We ran DFT-PBEsol on ordered Cd0.5Hg0.5Te [P4/mmm, No. 123] and found that its cell volume V is 108.4 Å³, its number of atoms in the cell is 4 and its volume per atom is 27.10 Å³.